Ga2TiO5 in C2/c by a learned potential, harmonic, on a structure that the potential relaxed and DFT didn't → upper-to-lower edge frequency ratio of the lowest phonon band gap (machine-learning potential, 1 if no gap) 1, zero-point vibrational energy (ZPVE) from a machine-learning interatomic potential 72.8 meV/atom, vibrational contribution to the entropy at T = 298 K (ML potential) 136.8 J/(mol K)
MoO3 in P31c by a learned potential, harmonic, on a structure that the potential relaxed and DFT didn't → upper-to-lower edge frequency ratio of the lowest phonon band gap (machine-learning potential, 1 if no gap) 1.63, zero-point vibrational energy (ZPVE) from a machine-learning interatomic potential 77.8 meV/atom, vibrational contribution to the entropy at T = 298 K (ML potential) 70.4 J/(mol K) [experiment: MoO3 (orthorhombic, Pnma): standard entropy 77.7 J/(mol K) (298 K)]
La2TeO6 in P212121, No. 19 by PET-OMat, harmonic, on a structure that the potential relaxed and DFT didn't → upper-to-lower edge frequency ratio of the lowest phonon band gap (machine-learning potential, 1 if no gap) 1.06, zero-point vibrational energy (ZPVE) from a machine-learning interatomic potential 59.0 meV/atom, vibrational contribution to the entropy at T = 298 K (ML potential) 204.3 J/(mol K)
NdKO2 in P63/mmc, No. 194 by a learned potential, harmonic, on a structure that the potential relaxed and DFT didn't → upper-to-lower edge frequency ratio of the lowest phonon band gap (machine-learning potential, 1 if no gap) 1.08, zero-point vibrational energy (ZPVE) from a machine-learning interatomic potential 43.3 meV/atom, vibrational contribution to the entropy at T = 298 K (ML potential) 108.4 J/(mol K)
Mg3W5Ag2 in P4/nmm by PET-MAD, harmonic, on a structure that the potential relaxed and DFT didn't → upper-to-lower edge frequency ratio of the lowest phonon band gap (machine-learning potential, 1 if no gap) 1, zero-point vibrational energy (ZPVE) from a machine-learning interatomic potential 29.0 meV/atom, vibrational contribution to the entropy at T = 298 K (ML potential) 349 J/(mol K)
Cu2Bi2O5 in P42/m, No. 84 by PET-OMat, harmonic, on a structure that the potential relaxed and DFT didn't → upper-to-lower edge frequency ratio of the lowest phonon band gap (machine-learning potential, 1 if no gap) 1, zero-point vibrational energy (ZPVE) from a machine-learning interatomic potential 46.2 meV/atom, vibrational contribution to the entropy at T = 298 K (ML potential) 252.0 J/(mol K)
Aurivillius-phase Ta2Bi2SrO9 in Cmc21, No. 36 by a learned potential, harmonic, on a structure that the potential relaxed and DFT didn't → upper-to-lower edge frequency ratio of the lowest phonon band gap (machine-learning potential, 1 if no gap) 1, zero-point vibrational energy (ZPVE) from a machine-learning interatomic potential 59.0 meV/atom, vibrational contribution to the entropy at T = 298 K (ML potential) 337 J/(mol K) [experiment: standard entropy 339.2 J/(mol K) (298.15 K, low-temperature heat capacity)]
Be2Cd3O5 in Pca21, No. 29 by PET-MAD, harmonic, on a structure that the potential relaxed and DFT didn't → upper-to-lower edge frequency ratio of the lowest phonon band gap (machine-learning potential, 1 if no gap) 1, zero-point vibrational energy (ZPVE) from a machine-learning interatomic potential 70.9 meV/atom, vibrational contribution to the entropy at T = 298 K (ML potential) 194 J/(mol K)
Au2Zn2O3 in P21/c, No. 14 by PET-MAD, harmonic, on a structure that the potential relaxed and DFT didn't → upper-to-lower edge frequency ratio of the lowest phonon band gap (machine-learning potential, 1 if no gap) 1.1, zero-point vibrational energy (ZPVE) from a machine-learning interatomic potential 50.8 meV/atom, vibrational contribution to the entropy at T = 298 K (ML potential) 205.1 J/(mol K)
Y2Si in P-62m, No. 189 by PET-OMat, harmonic, on a structure that the potential relaxed and DFT didn't → upper-to-lower edge frequency ratio of the lowest phonon band gap (machine-learning potential, 1 if no gap) 1.22, zero-point vibrational energy (ZPVE) from a machine-learning interatomic potential 27.9 meV/atom, vibrational contribution to the entropy at T = 298 K (ML potential) 108.3 J/(mol K)
Au2RuO6 in P-4n2 by PET-MAD, harmonic, on a structure that the potential relaxed and DFT didn't → upper-to-lower edge frequency ratio of the lowest phonon band gap (machine-learning potential, 1 if no gap) 1.3, zero-point vibrational energy (ZPVE) from a machine-learning interatomic potential 67.8 meV/atom, vibrational contribution to the entropy at T = 298 K (ML potential) 190.8 J/(mol K)
Be2LiNa3F8 in C2/c, No. 15, element: Na by a learned potential, harmonic, on a structure that the potential relaxed and DFT didn't → upper-to-lower edge frequency ratio of the lowest phonon band gap (machine-learning potential, 1 if no gap) 1.02, zero-point vibrational energy (ZPVE) from a machine-learning interatomic potential 63.3 meV/atom, vibrational contribution to the entropy at T = 298 K (ML potential) 312 J/(mol K), centroid of the Na partial VDOS from a machine-learned force field (MLFF) 188 cm^-1, rms displacement of Na along one axis at 298 K from a machine-learned potential 0.140 Å
ZrOSe in R-3m by PET-MAD, harmonic, on a structure that the potential relaxed and DFT didn't → upper-to-lower edge frequency ratio of the lowest phonon band gap (machine-learning potential, 1 if no gap) 1, zero-point vibrational energy (ZPVE) from a machine-learning interatomic potential 46.5 meV/atom, vibrational contribution to the entropy at T = 298 K (ML potential) 78.0 J/(mol K)
PbReO4F in P-1 by a learned potential, harmonic, on a structure that the potential relaxed and DFT didn't → upper-to-lower edge frequency ratio of the lowest phonon band gap (machine-learning potential, 1 if no gap) 1.04, zero-point vibrational energy (ZPVE) from a machine-learning interatomic potential 60.9 meV/atom, vibrational contribution to the entropy at T = 298 K (ML potential) 205.1 J/(mol K)
Ga11Sr4Si12 in Pm-3n, No. 223, element: Sr by a learned potential, harmonic, on a structure that the potential relaxed and DFT didn't → upper-to-lower edge frequency ratio of the lowest phonon band gap (machine-learning potential, 1 if no gap) 1.07, zero-point vibrational energy (ZPVE) from a machine-learning interatomic potential 35.3 meV/atom, vibrational contribution to the entropy at T = 298 K (ML potential) 926 J/(mol K), centroid of the Sr partial VDOS from a machine-learned force field (MLFF) 62 cm^-1, rms displacement of Sr along one axis at 298 K from a machine-learned potential 0.201 Å
GaBi3Si6O18 in P3, No. 143 by a learned potential, harmonic, on a structure that the potential relaxed and DFT didn't → upper-to-lower edge frequency ratio of the lowest phonon band gap (machine-learning potential, 1 if no gap) 1.04, zero-point vibrational energy (ZPVE) from a machine-learning interatomic potential 87.9 meV/atom, vibrational contribution to the entropy at T = 298 K (ML potential) 515 J/(mol K)
BiGa3O6 in Cmc21 by PET-MAD, harmonic, on a structure that the potential relaxed and DFT didn't → upper-to-lower edge frequency ratio of the lowest phonon band gap (machine-learning potential, 1 if no gap) 1.03, zero-point vibrational energy (ZPVE) from a machine-learning interatomic potential 66.0 meV/atom, vibrational contribution to the entropy at T = 298 K (ML potential) 205 J/(mol K)
SrTiCu in I4/mmm by PET-OMat, harmonic, on a structure that the potential relaxed and DFT didn't → upper-to-lower edge frequency ratio of the lowest phonon band gap (machine-learning potential, 1 if no gap) 1, zero-point vibrational energy (ZPVE) from a machine-learning interatomic potential 26.0 meV/atom, vibrational contribution to the entropy at T = 298 K (ML potential) 117.9 J/(mol K)
CuZrGeSi in P4/nmm, No. 129 by a learned potential, harmonic, on a structure that the potential relaxed and DFT didn't → upper-to-lower edge frequency ratio of the lowest phonon band gap (machine-learning potential, 1 if no gap) 1.16, zero-point vibrational energy (ZPVE) from a machine-learning interatomic potential 37.5 meV/atom, vibrational contribution to the entropy at T = 298 K (ML potential) 114.8 J/(mol K)
CuAlZrSiN4 in Pc by a learned potential, harmonic, on a structure that the potential relaxed and DFT didn't → upper-to-lower edge frequency ratio of the lowest phonon band gap (machine-learning potential, 1 if no gap) 1.18, zero-point vibrational energy (ZPVE) from a machine-learning interatomic potential 84.7 meV/atom, vibrational contribution to the entropy at T = 298 K (ML potential) 130.4 J/(mol K)
Y2SrBaS5 in Cmcm, No. 63 by PET-MAD, harmonic, on a structure that the potential relaxed and DFT didn't → upper-to-lower edge frequency ratio of the lowest phonon band gap (machine-learning potential, 1 if no gap) 1, zero-point vibrational energy (ZPVE) from a machine-learning interatomic potential 32.1 meV/atom, vibrational contribution to the entropy at T = 298 K (ML potential) 297.9 J/(mol K)
Ag5PO4 in P-1, No. 2 by PET-MAD, harmonic, on a structure that the potential relaxed and DFT didn't → upper-to-lower edge frequency ratio of the lowest phonon band gap (machine-learning potential, 1 if no gap) 1.25, zero-point vibrational energy (ZPVE) from a machine-learning interatomic potential 53.9 meV/atom, vibrational contribution to the entropy at T = 298 K (ML potential) 318 J/(mol K)
IrAlO3 in P63/mmc, No. 194 by PET-MAD, harmonic, on a structure that the potential relaxed and DFT didn't → upper-to-lower edge frequency ratio of the lowest phonon band gap (machine-learning potential, 1 if no gap) 1.01, zero-point vibrational energy (ZPVE) from a machine-learning interatomic potential 82.4 meV/atom, vibrational contribution to the entropy at T = 298 K (ML potential) 70.0 J/(mol K)
V2ScGe in Cmcm, No. 63 by PET-OMat, harmonic, on a structure that the potential relaxed and DFT didn't → upper-to-lower edge frequency ratio of the lowest phonon band gap (machine-learning potential, 1 if no gap) 1, zero-point vibrational energy (ZPVE) from a machine-learning interatomic potential 35.8 meV/atom, vibrational contribution to the entropy at T = 298 K (ML potential) 117.2 J/(mol K)